{"formula": "Sr4ZnAu", "sg": "P4/mmm, tetragonal", "xc": "DFT-PBEsol", "lowest optical phonon at the zone centre (negative if imaginary) [cm⁻¹]": 28.34}
{"formula": "Pd2CuAu3", "sg": "Cmmm, orthorhombic", "xc": "DFT-r2SCAN", "colour CIELAB (L*)": 81, "colour CIELAB (a*)": 2, "colour CIELAB (b*)": 6, "colour CIELAB (C*)": 7}